Computed values

Hf0.9Mg0.1O1.9/4H-SiC by r2SCAN with hybrid band edges (remark: a learned potential made the glass) -> hole barrier height 2.11 eV